compound	symmetry	functional	result
orthorhombic Sr2MgZn3	Imm2	r2SCAN	unit cell volume 328.7 Å³; number of formula units Z 2
calcite calcium carbonate	-	HSE06	unit cell volume (hexagonal axes, 30 atoms) 371.7 Å³
monoclinic Pt2NiCu3	Cm	EAM (force field)	unit cell volume (Z = 2) 145.1 Å³
cubic Mg3ZnO4	Pm-3m	LDA	unit cell volume 73.68 Å³; number of formula units Z 1; volume per atom 9.210 Å³
monoclinic Hf3TiS2Se4Te2	Cm	rev-vdW-DF2	unit cell volume 600.3 Å³; number of formula units Z 2; volume per atom 25.01 Å³
anhydrite (calcium sulphate)	-	r2SCAN	unit cell volume 304.5 Å³; number of atoms in the cell 24
monoclinic SnSi2Ge	Cm	LDA	unit cell volume 371.0 Å³; number of formula units Z 4
tetragonal PrPt2B2C	I4/mmm	r²SCAN+rVV10	unit cell volume 158.9 Å³; number of formula units Z 2
orthorhombic Na2ZnSe2	Ibam	HSE06	unit cell volume (20 atoms) 479.8 Å³
cubic Laves phase lanthanum dialuminide	-	rVV10	unit cell volume 541.9 Å³; number of atoms in the cell 24
sudovikovite (platinum(IV) selenide)	-	rev-vdW-DF2	unit cell volume (3 atoms) 61.68 Å³
rhombohedral Lu4SiGe3O14	R-3m	MACE-MPA-0 (machine-learned potential)	unit cell volume (hexagonal axes) 708.3 Å³; number of atoms in the cell 66
orthorhombic ScMgGe	Pnma	r2SCAN	unit cell volume (Z = 4) 234.2 Å³
rhombohedral SiNH6F	R3m	HSE06+D3	unit cell volume (hexagonal axes, 27 atoms) 274.8 Å³
trigonal SnGe9Si6	P3m1	PET-MAD-S 1.6 (machine-learned potential)	unit cell volume 359.2 Å³; number of formula units Z 1; volume per atom 22.45 Å³
BaZn2O3	Cmc21	r2SCAN	unit cell volume 357.4 Å³; number of formula units Z 4
orthorhombic LaSO	Cmce	r2SCAN	unit cell volume (24 atoms) 467.9 Å³
orthorhombic strontium zincate	Pnma	LDA	unit cell volume 201.5 Å³; number of atoms in the cell 16; volume per atom 12.59 Å³
Pb2ZrTiO6	Cm	BLYP	unit cell volume 297.7 Å³; number of atoms in the cell 20
orthorhombic Ta3MoSnP3	Amm2	PBEsol	unit cell volume (16 atoms) 263.0 Å³
monoclinic HfTiBr8	P2	PET-MAD-S 1.6+D3(BJ) (machine-learned potential)	unit cell volume (10 atoms) 308.6 Å³
monoclinic MgIn2F8	C2/m	r²SCAN+rVV10	unit cell volume 266.2 Å³; number of atoms in the cell 22; volume per atom 12.10 Å³
cubic AuCuZnAl	F-43m	mBEEF	unit cell volume (Z = 4) 225.9 Å³; volume per atom 14.12 Å³
tetragonal Sr4ZnTl	P4/mmm	MACE-MPA-0 (machine-learned potential)	unit cell volume (Z = 1) 236.9 Å³; volume per atom 39.48 Å³